Within r²SCAN+rVV10, La5PSe4 [I4/mmm] is found to have a lightness (L*) of 48, a CIELAB red-green coordinate a* of -3, a colour coordinate b* of -4 and a CIE 1976 a,b chroma of 5.

Within r2SCAN, AuZn2Ga [P21/m] is found to have an occupation n_5d per Au atom of 9.7, a normalized first moment of the occupied Au 5d projected density of states about EF of -5.41 eV, an occupation n_3d per Zn atom of 10, a normalized first moment of the occupied Zn 3d projected density of states about EF of -7.65 eV, an occupation n_4s per Ga atom of 1.5 and a normalized first moment of the occupied Ga 4s projected density of states about EF of -6.39 eV.

Within rSCAN, Y2SSe2 [C2/m] (remark: doubtful: it includes the strain energy of another functional's geometry) is found to have a formation enthalpy of -2.27 eV/atom.

Within r2SCAN, Sc2IrPd [P4/mmm] is found to have a formation enthalpy of -1.02 eV/atom.

Within HSE06, a nearest-neighbor V(Zn)–Al(Ga) pair in InGaZnO4 [P2/m] (ordered alloy) (remark: Al_Ga–v_Zn can rearrange into a lower defect) is found to have a pair binding energy (EF at midgap, energy released on pairing) of 0.06 eV and a pair binding energy (EF at the CBM, energy released on pairing) of 0.06 eV.

Within r2SCAN, SrCa2SbO6 [P1] is found to have an electron band mass of 41.00 m0.

Within r2SCAN, ordered ScPt2Ge0.5Si0.5 [Amm2] is found to have a lightness (L*) of 76, a CIELAB red-green coordinate a* of 0.00, a colour coordinate b* of -2 and a CIE 1976 a,b chroma of 2.

Be3(AsO4)2 [C2/c] was studied in r2SCAN, where its formation enthalpy equals -2.09 eV/atom. Measurements on Be3(AsO4)2 (phase not stated) find a formation enthalpy of -2738.1 kJ/mol (298.15 K).

Within r2SCAN, ordered Sn0.25Si0.75 [Pmmn] (-1.5% equibiaxial strain in (010)) is found to have a lowest Γ-point phonon frequency excluding acoustic modes (imaginary reported as negative) of 74.36 cm^-1.

NbRhCu2Ni2 [Imm2] was studied in r2SCAN, where its D_calc equals 9.905 g/cc, its average nearest-neighbor distance equals 2.470 Å, its unit-cell edge length a equals 4.689 Å, its b-axis length equals 4.732 Å, its c lattice constant equals 6.653 Å and its average nearest-neighbor distance at the 16-coordinate Nb site equals 2.792 Å.

Mn2Ta5S10 [C2221] was studied in r²SCAN+rVV10, where its D_calc equals 7.33 g/cc, its energy relative to competing phases equals -12 meV/atom, its cohesive energy per atom equals 5.95 eV/atom and its density of states at the Fermi level equals 0.22 per eV per atom.

Ac2CuNiO6 [Fm-3m] was studied in r²SCAN+U, where its formation enthalpy equals -2.40 eV/atom.

La2Sc2CSb2 [I4/mmm] was studied in r2SCAN, where its absorptive part ε2 of the interband dielectric function averaged from 800 to 2500 nm equals 15.

Interstitial Te in tetradymite (Bi2Te2S) [R-3m] was studied in r²SCAN+rVV10 with HSE06 band edges (remark: further charges may be stable), where its charge-state transition level (+/4+) referenced to the VBM equals 0.47 eV, its charge-state transition level (+/4+) under the CBM equals 0.31 eV, its charge-state transition level (0/+) referenced to the VBM equals 0.51 eV and its charge-state transition level (0/+) under the CBM equals 0.27 eV.

Within r²SCAN with HSE06 band edges, P on Si's site in HfSiO4 [I41/amd] (remark: further charges may be stable) is found to have a charge-state transition level (-/+) referenced to the VBM of 5.62 eV and a charge-state transition level (-/+) under the CBM of 1.62 eV.

Within r²SCAN+rVV10, BaAu2Sb2 [P4/nmm] is found to have a formation enthalpy of -0.66 eV/atom.

Within r2SCAN, LaYAl4 [F-43m] is found to have a ħω_p (intraband, unscreened) of 3.50 eV, a lowest plasmon energy of 13.76 eV, a −Re(ε)/Im(ε) at a wavelength of 633 nm of 0.14, a percentage of solar radiation absorbed by an opaque slab of 38 %, a VLT (10 nm film) of 16 % and an absorptive part ε2 of the interband dielectric function averaged from 800 to 2500 nm of 43.

Within HSE06, U2Zr [P6/mmm] is found to have a mean atomic volume of 20.5 Å³ per atom.

Within r2SCAN, Tl3SrZn2F9 [P-3m1] is found to have an average Bader charge of Tl of 0.87 e, an average Bader charge of Sr of 1.70 e, an average Bader charge of Zn of 1.51 e and an average Bader charge of F of -0.82 e.

Sr2Au3ZnGe4 [P-4m2] was studied in r2SCAN, where its bulk modulus K equals 78 GPa.

V4OF11 [P-1] was studied in r²SCAN+U shifted to the HSE06 gap, where its photon energy hν at the 1 per micron onset of direct absorption equals 3.20 eV, its theoretical onset energy in excess of the band gap Eg equals 0.29 eV, its photon energy hν at the 10 per micron onset of direct absorption equals 3.47 eV, its linear absorption coefficient (direct transitions, 589 nm) equals 0.00 per μm and its limiting efficiency of a 0.5-micrometre-thick solar cell based on the direct absorption spectrum equals 3.2 %.

pyrophanite (MnTiO3) (u: 2.0, j: 0.76, double counting: following, bands: pbesol, kelvin: 600) was studied in PBEsol+DMFT at 600 K with U = 2 eV and J = 0.76 eV, where its relative DMFT spectral weight of the magnetic ions at the poorer gap edge (taken as 0 for no gap or a gap set by a wide band) equals 11 %.

Rb2TcIBr5 [I4mm] was studied in r²SCAN+rVV10, where its Neel temperature equals 22 K, its magnetic transition temperature (MFA) equals 34 K, its ΘCW equals -73 K, its total magnon bandwidth W_mag equals 9.3 meV, its fastest spin-wave speed equals 7.5 km s⁻¹ and its lowest magnon velocity equals 2.8 km s⁻¹.

Within r²SCAN with HSE06 band edges, an O(i) center in Ruddlesden–Popper Ba3Sn2O7 (remark: further charges may be stable) is found to have a spectral width of the emission at T = 300 K (e⁻ capture, initial q = +1) of 0.70 eV.

Within PBEsol, Ca3In2O6 [I4/mmm] (under 6 GPa) is found to have an optical transition energy (median) of 7.223 eV.

Within r2SCAN, ZnGe13Si17P [P1] is found to have a mean atomic volume of 21.1 Å³ per atom.

Within r2SCAN, Mg3Ag2In [P4/mmm] is found to have a stiffness coefficient c11 of 75.3 GPa, a stiffness coefficient c12 of 55.3 GPa, a stiffness coefficient c13 of 54.5 GPa, a stiffness coefficient c33 of 61.2 GPa, a stiffness coefficient c44 of 35.8 GPa and a stiffness coefficient c66 of 41.8 GPa.

Ca2BiGaO6 [P21/c] (absolute temperature 300 K) was studied in r2SCAN, where its lattice contribution to the thermal conductivity along a within one grain of size 100 nm equals 2.8 W/mK, its intragranular κ_lat along the b axis (grain size 100 nm) equals 2.9 W/mK and its κL ∥ c (within one 100 nm grain) equals 2.9 W/mK.

Within r²SCAN+rVV10, Y3Ru2Cu [P4/mmm] is found to have a density of electronic states g(E) within roughly 0.2 eV on either side of the Fermi level of 0.543 states/eV per atom.

Ti6FeSi2 [P-62m] was studied in r2SCAN (remark: metallic, and in good metals electrons carry most of the heat), where its Pugh's ratio B/G equals 1.69, its longitudinal speed of sound equals 7.33 km s⁻¹, its transverse acoustic velocity equals 4.22 km s⁻¹, its average sound velocity equals 4.69 km s⁻¹, its θ_Debye equals 564 K and its κ_min equals 1.4 W/mK.

Within r2SCAN, ordered Rb0.25Na0.75PaO3 [Im-3] is found to have an electron band mass of 5.10 m0.

Within HSE06, ordered Hg0.2Cd0.8S [R3m] is found to have a theoretical direct band gap of 1.54 eV.